DFT-PBEsol gives SnCa4P (space group P4/mmm) a density of states within about 0.2 eV of the Fermi level of 0.435 states/eV per atom, a shear modulus (Hill average) of 22.40 GPa, a Young's modulus (Hill average) of 56.49 GPa, an elastic constant C11 of 68.41 GPa, an elastic constant C12 of 32.82 GPa and an elastic constant C13 of 16.84 GPa.